DFT results

compound  symmetry  functional  second-order elastic constant C11 [GPa]  second-order elastic constant C12 [GPa]  second-order elastic constant C13 [GPa]  second-order elastic constant C33 [GPa]  second-order elastic constant C44 [GPa]
CaRh3SnSi  P-6m2  r2SCAN  188  82.3  118  294  73.2